First-principles data

r²SCAN gives Ca$_2$Ni$_3$Ga$_9$ (C2/c) a Ni 3d electron count per atom (filled states) of 8.9, a centroid of the occupied Ni 3d PDOS (E$_F$ = 0) of -2.28 eV, a Ga 4s electron count per atom (filled states) of 1.1, a centroid of the occupied Ga 4s PDOS (E$_F$ = 0) of -6.59 eV, a Ga 4p electron count per atom (filled states) of 2.3 and a centroid of the occupied Ga 4p PDOS (E$_F$ = 0) of -3.79 eV.
r²SCAN gives Ta$_2$V$_3$Pt (P6$_3$/mmc) a Ta 5d electron count per atom (filled states) of 4.0, a centroid of the occupied Ta 5d PDOS (E$_F$ = 0) of -2.16 eV, a V 3d electron count per atom (filled states) of 4.0, a centroid of the occupied V 3d PDOS (E$_F$ = 0) of -1.75 eV, a Pt 5d electron count per atom (filled states) of 8.7 and a centroid of the occupied Pt 5d PDOS (E$_F$ = 0) of -4.92 eV.
r²SCAN gives NaCeIrH$_6$ (F$\bar{4}$3m) a Ce 5d electron count per atom (filled states) of 1.8, a centroid of the occupied Ce 5d PDOS (E$_F$ = 0) of -5.15 eV, a Ce 4f electron count per atom (filled states) of 1.4, a centroid of the occupied Ce 4f PDOS (E$_F$ = 0) of -0.58 eV, an Ir 5d electron count per atom (filled states) of 8.0 and a centroid of the occupied Ir 5d PDOS (E$_F$ = 0) of -5.10 eV.
r²SCAN gives tetragonal zirconium(IV) oxide a Zr 4d electron count per atom (filled states) of 1.7, a zirconium 4d band centre (filled states only, valence band top at zero) of -3.09 eV, an O 2p electron count per atom (filled states) of 4.9 and an oxygen 2p band centre (filled states only, valence band top at zero) of -2.10 eV.
r²SCAN predicts that ZrTaCo$_2$Ir$_2$Zn$_2$ (P$\bar{4}$m2) has a Zr 4d electron count per atom (filled states) of 3.3, a centroid of the occupied Zr 4d PDOS (E$_F$ = 0) of -2.78 eV, a Ta 5d electron count per atom (filled states) of 4.1, a centroid of the occupied Ta 5d PDOS (E$_F$ = 0) of -3.17 eV, a Co 3d electron count per atom (filled states) of 7.9 and a centroid of the occupied Co 3d PDOS (E$_F$ = 0) of -1.95 eV.
r²SCAN+U gives langbeinite K$_2$Ni$_2$(SO$_4$)$_3$ a K 3p electron count per atom (filled states) of 6.0, a potassium 3p band centre (filled states only, valence band top at zero) of -11.29 eV, a Ni 3d electron count per atom (filled states) of 8.2, a nickel 3d band centre (filled states only, valence band top at zero) of -2.35 eV, a S 3p electron count per atom (filled states) of 1.2 and a sulfur 3p band centre (filled states only, valence band top at zero) of -6.25 eV.
r²SCAN+U predicts that Ca2NiPtO6 (P21/c) has a Ni 3d electron count per atom (filled states) of 8.1, a centroid of the occupied Ni 3d PDOS (E$_F$ = 0) of -3.15 eV, a Pt 5d electron count per atom (filled states) of 7.2, a centroid of the occupied Pt 5d PDOS (E$_F$ = 0) of -5.07 eV, an O 2p electron count per atom (filled states) of 5.1 and a centroid of the occupied O 2p PDOS (E$_F$ = 0) of -2.76 eV.
r²SCAN predicts that CaPd2Zn9 (I41/amd) has a Pd 4d electron count per atom (filled states) of 9.6, a centroid of the occupied Pd 4d PDOS (E$_F$ = 0) of -3.44 eV, a Zn 3d electron count per atom (filled states) of 10 and a centroid of the occupied Zn 3d PDOS (E$_F$ = 0) of -7.55 eV.
r²SCAN gives UCu$_4$Ag (F$\bar{4}$3m) an Ag 4d electron count per atom (filled states) of 9.7 and a centroid of the occupied Ag 4d PDOS (E$_F$ = 0) of -5.27 eV.
r²SCAN gives Sr$_3$Pt$_4$As$_4$ (Pmmm) a Pt 5d electron count per atom (filled states) of 9.1, a centroid of the occupied Pt 5d PDOS (E$_F$ = 0) of -3.26 eV, an As 4s electron count per atom (filled states) of 1.7, a centroid of the occupied As 4s PDOS (E$_F$ = 0) of -11.56 eV, an As 4p electron count per atom (filled states) of 3.9 and a centroid of the occupied As 4p PDOS (E$_F$ = 0) of -3.72 eV.
r²SCAN gives Nb$_{12}$Sn$_3$Te (Pmmm) a Nb 4d electron count per atom (filled states) of 4.3, a centroid of the occupied Nb 4d PDOS (E$_F$ = 0) of -1.75 eV, a Sn 5s electron count per atom (filled states) of 1.2, a centroid of the occupied Sn 5s PDOS (E$_F$ = 0) of -8.29 eV, a Sn 5p electron count per atom (filled states) of 2.8 and a centroid of the occupied Sn 5p PDOS (E$_F$ = 0) of -3.11 eV.
r²SCAN+rVV10 predicts that Ba$_2$YGeSe$_5$ (Cmc2$_1$) has a Ba 5p electron count per atom (filled states) of 6.0, a centroid of the occupied Ba 5p PDOS (E$_F$ = 0) of -13.59 eV, an Y 4d electron count per atom (filled states) of 1.7, a Ge 4s electron count per atom (filled states) of 1.5, a centroid of the occupied Ge 4s PDOS (E$_F$ = 0) of -8.97 eV and a Ge 4p electron count per atom (filled states) of 2.2.